Calculated properties

| crystal | space group | functional | result |
|---|---|---|---|
| Re$_{3}$MoS$_{5}$Se$_{3}$ | Pm | PBE+D3(BJ) | volume of the conventional unit cell (Z = 1) 215.0 Å³ |
| lanthanum orthovanadate | P6$_{2}$22 | r²SCAN | conventional cell volume 321.8 Å³; number of atoms in the cell 18 |
| PrHfCo$_{5}$ | P6$_{3}$/mmc | PBE | cell volume V 415.8 Å³; number of atoms in the cell 28 |
| Ho2MnSe4 | I-42d | PBE | unit cell volume (28 atoms) 770.3 Å³ |